{"formula": "MgIrPtZn", "sg": "F4̄3m", "xc": "r2SCAN meta-GGA", "mean Bader basin volume (Mg) [Å³]": 4.7, "mean Bader basin volume (Ir) [Å³]": 21.1, "mean Bader basin volume (Pt) [Å³]": 20.9, "mean Bader basin volume (Zn) [Å³]": 10.3}
{"formula": "Nb₆P₂N", "sg": "C2/m", "xc": "r2SCAN meta-GGA", "elastic constant (C46) [GPa]": 1.2}
{"formula": "InGaO₂", "sg": "Ima2", "xc": "r2SCAN meta-GGA", "calculated band gap [eV]": 0.6}
{"formula": "CsBaVS₄", "sg": "Pnma", "xc": "r2SCAN+rVV10", "electrons per atom (filled shells, Cs 5p)": 6.0, "band centre from the valence band top (filled shells, Cs 5p) [eV]": -7.48, "electrons per atom (filled shells, Ba 5p)": 6.0, "band centre from the valence band top (filled shells, Ba 5p) [eV]": -12.10, "electrons per atom (filled shells, V 3d)": 3.8, "band centre from the valence band top (filled shells, V 3d) [eV]": -2.44}
{"formula": "Sr₄FeIrO₈", "sg": "Cmmm", "xc": "r2SCAN+U", "net moment [μB per atom]": 0.5}
{"formula": "CuAl2-type Ta2Ni", "sg": "I4/mcm", "case": "-1.5% biaxial strain in the (001) plane", "xc": "PET-MAD-S 1.6 (machine-learned potential)", "lowest optical phonon at the zone centre (negative if imaginary) [cm⁻¹]": 96.38}
{"formula": "Na₂LiRuF₆", "sg": "P2₁/c", "xc": "r2SCAN meta-GGA", "electron density of states mass [m_e]": 28, "effective density of conduction states at 300 K [per cm³]": 3.7e+21, "distance to the next conduction band of its spin [eV]": 0.00, "distance to the conduction bottom of the other spin [eV]": 1.60, "hole mass [m_e]": 34, "hole density of states mass [m_e]": 18}
{"formula": "CuGaS₂", "sg": "Pmn2₁", "xc": "r2SCAN meta-GGA", "elastic constant (C44) [GPa]": 49.5, "elastic constant (C55) [GPa]": 47.0, "elastic constant (C66) [GPa]": 21.9}
{"formula": "LiH(100) covered by HfSi(001)", "xc": "r2SCAN+rVV10", "remark": "this method failed a lab check: work of separation", "work of separation [J/m²]": 0.940}
{"formula": "Y₂TiAlN", "sg": "P4/mmm", "xc": "r2SCAN meta-GGA", "field gradient Vzz (Y) [×10²¹ V/m²]": -9.50, "field gradient's asymmetry (Y)": 0.39, "field gradient Vzz (Ti) [×10²¹ V/m²]": -11.9, "field gradient's asymmetry (Ti)": 0.00, "quadrupole coupling size (Ti) [MHz]": 71.0, "highest NQR line (Ti) [MHz]": 15.2}
{"formula": "CsKGa₂Cl₈", "sg": "R3̄", "xc": "r2SCAN+rVV10", "mean Bader charge (Cs) [e]": 0.89, "mean Bader charge (K) [e]": 0.88, "mean Bader charge (Ga) [e]": 1.65, "mean Bader charge (Cl) [e]": -0.63}
{"formula": "K₂Li₂CeS₄", "sg": "C2/m", "xc": "r2SCAN meta-GGA", "field gradient Vzz (K) [×10²¹ V/m²]": -0.59, "field gradient's asymmetry (K)": 0.31, "quadrupole coupling size (K) [MHz]": 0.867, "highest NQR line (K) [MHz]": 0.441, "field gradient Vzz (Li) [×10²¹ V/m²]": -0.042, "field gradient's asymmetry (Li)": 0.57}
{"formula": "MnAlTeO₆", "sg": "C2/c", "xc": "r2SCAN+U", "elastic constant (C44) [GPa]": 84.1, "elastic constant (C55) [GPa]": 61.2, "elastic constant (C66) [GPa]": 104, "elastic constant (C15) [GPa]": -23.9, "elastic constant (C25) [GPa]": 31.0, "elastic constant (C35) [GPa]": 11.5}
{"formula": "Mg2MnVO6", "sg": "P1", "xc": "r2SCAN+U and HSE06", "remark": "signs depend on the cell's orientation", "piezoelectric stress coefficient (e11) [C/m²]": -0.28, "piezoelectric stress coefficient (e12) [C/m²]": -0.23, "piezoelectric stress coefficient (e13) [C/m²]": -0.31, "piezoelectric stress coefficient (e14) [C/m²]": 0.70, "piezoelectric stress coefficient (e15) [C/m²]": -1.50, "piezoelectric stress coefficient (e16) [C/m²]": -0.53}
{"formula": "Ba₂AuZn₄Ga₃", "sg": "P4̄m2", "xc": "r2SCAN meta-GGA", "states at Fermi level with spin-orbit coupling [per eV per atom]": 0.39}
{"formula": "Hg₂InBi₅", "sg": "Cm", "xc": "PET-OMat-S (machine-learned potential)", "remark": "doubtful: it relaxed to a cell whose proportions differ from the given one's by over 8%", "bulk modulus [GPa]": 30}
{"formula": "Sc₇Sn₃N₂", "sg": "Cmmm", "case": "recoil-free γ-ray resonance absorption by tin-119", "xc": "r2SCAN meta-GGA", "mean isomer shift against CaSnO3 or SnO2 [mm/s]": 1.70}
{"formula": "Ba₂NI", "sg": "R3̄m", "xc": "r2SCAN meta-GGA", "lowest optical phonon at the zone centre (negative if imaginary) [cm⁻¹]": 51.91}
{"formula": "C₁₀H₁₄N₈O₄S₂", "sg": "P2₁/c", "case": "small electron polaron", "xc": "r2SCAN+rVV10", "trapping energy [eV]": 1.36, "level below conduction band [eV]": 3.18, "distortion energy [eV]": 1.82, "hopping barrier [eV]": 0.87}
{"formula": "La₂Ir₄BiSb₃", "sg": "P4̄m2", "xc": "r2SCAN meta-GGA", "volume [Å³ per atom]": 22}
{"formula": "a-Hf₀.₇Sc₀.₃O₁.₈₅ in contact with GaN", "xc": "dielectric-dependent PBE0", "remark": "a learned potential made the glass", "calculated insulator gap [eV]": 6.21}
{"formula": "Sr2CaNbO6", "sg": "P21/c", "case": "neutral O vacancy (site 1 of 3), 40-atom cell, from the pure elements", "xc": "HSE06 hybrid DFT", "remark": "doubtful: it includes the strain energy of another functional's geometry", "defect formation energy [eV]": -2.2}
{"formula": "zinc-blende AlP", "xc": "ensemble Monte Carlo (on r2SCAN's valleys corrected by HSE06)", "fall of the electrons' velocity between the field of its maximum and twice that field [%]": 14, "maximum drift velocity of electrons [10⁷ cm/s]": 1.539, "field at which electrons reach 90% of their maximum velocity [kV/cm]": 76, "electron mobility along the field by Monte Carlo [cm²/(V s)]": 670, "mean energy of electrons at 100 kV/cm [eV]": 0.157, "mean velocity of electrons over their first 50 nm at 100 kV/cm [10⁷ cm/s]": 1.47}
{"formula": "Ru₂Al₃", "sg": "I4/mmm", "case": "(110) plane strained biaxially by -3%", "xc": "HSE06 hybrid DFT", "density of states within about 0.2 eV of the Fermi level [states/eV per atom]": 0.176, "energy relative to the unstrained cell [meV/atom]": 33.58, "mean in-plane stress, positive in tension [GPa]": -14.38}
{"formula": "chalcopyrite BeGeN₂", "case": "Be-site vacancy (V_Be)", "xc": "r2SCAN with HSE06 band edges", "transition level above valence band (-1/-2) [eV]": 2.05, "transition level below conduction band (-1/-2) [eV]": 2.41}
{"formula": "SrCaMgSbAs", "sg": "Cmc21", "case": "La on Sr's site, in the growth that favours it most", "xc": "r2SCAN+rVV10 with HSE06 band edges", "formation energy with Fermi level at valence band top (charge +1) [eV]": -0.56, "formation energy with Fermi level at valence band top (charge 0) [eV]": 0.97}
{"formula": "Ce(CO3)2", "sg": "I-42d", "xc": "r2SCAN shifted to the HSE06 gap", "calculated onset above band gap [eV]": 0.05, "onset of direct absorption at 10 per μm [eV]": 2.68, "direct absorption at 589 nm [per μm]": 0.00, "efficiency of an ideal solar cell 0.5 μm thick by direct absorption [%]": 10.6}
{"formula": "TlSn₂Br₆", "sg": "C2/m", "xc": "r2SCAN+rVV10", "interband ε2 (0.5 eV)": 0.00, "interband ε2 (0.75 eV)": 0.00, "interband ε2 (1 eV)": 0.06, "interband ε2 (1.25 eV)": 0.29, "interband ε2 (1.5 eV)": 0.39, "interband ε2 (2 eV)": 0.48}
{"formula": "MgYZn₂Ga", "sg": "I4̄m2", "xc": "HSE06 hybrid DFT", "lowest optical phonon at the zone centre (negative if imaginary) [cm⁻¹]": 92.34}
{"formula": "Rb₂PuSnSe₄", "sg": "P2/m", "xc": "r2SCAN+rVV10", "volume [Å³ per atom]": 31}
{"formula": "Mo₃Cr₅", "sg": "Cmmm", "xc": "r2SCAN meta-GGA", "resistivity times mean free path along worst axis [×10⁻¹⁶ Ω m²]": 67.2}
{"formula": "Sc4BiP2", "sg": "Cmcm", "xc": "r2SCAN meta-GGA", "elastic constant (C44) [GPa]": 38.5, "elastic constant (C55) [GPa]": 52.3, "elastic constant (C66) [GPa]": 68.1}